DFT results

Task: estimate the PBEsol result for AlGaTiO5 (Cmc21).
Answer: volume of the unit cell 341.2 Å³ and number of atoms in the cell 32

Q: What does PBE give for orthorhombic Sc2BiN3 (Immm, orthorhombic)?
A: The volume of the conventional unit cell is 161.0 Å³ and the number of atoms in the cell is 12.

Task: estimate the vdW-DF-cx result for monoclinic potassium metasilicate (P21/c, monoclinic).
Answer: unit cell volume 1205 Å³ and number of formula units Z 12

Task: estimate the MACE-MPA-0 (machine-learned potential) result for InAl3O6 (R3).
Answer: unit cell volume (hexagonal axes) 291.0 Å³ and number of formula units Z 3

Q: What does PBE0 give for triclinic Ti3Mg2O8 (P1, triclinic)?
A: The unit cell volume (26 atoms) is 269.1 Å³.

Task: estimate the rev-vdW-DF2 result for NaSn (P4/mmm).
Answer: unit cell volume (2 atoms) 54.00 Å³

Q: What does r2SCAN give for hexagonal GaZn4Pt2Si (P-6, hexagonal)?
A: The volume of the unit cell is 367.7 Å³, the number of formula units Z is 3 and the volume per atom is 15.32 Å³.

Q: What does vdW-DF-cx give for hexagonal Al3NiTa2 (P63/mmc, hexagonal)?
A: The cell volume V is 175.7 Å³, the number of formula units Z is 2 and the volume per atom is 14.64 Å³.

Task: estimate the PBEsol result for tungsten.
Answer: unit cell volume 31.04 Å³ and number of atoms in the cell 2

Q: What does PBEsol give for CsCl-type LaCd (Pm-3m)?
A: The conventional cell volume (Z = 1) is 57.55 Å³.

Q: What does r²SCAN+rVV10 give for monoclinic Rb5H4At (C2/m, monoclinic)?
A: The volume of the unit cell is 648.6 Å³, the number of atoms in the cell is 20 and the volume per atom is 32.43 Å³.

Task: estimate the vdW-DF3-opt2 result for trigonal Sn3S4Te2 (P3m1, trigonal).
Answer: unit cell volume (9 atoms) 230.7 Å³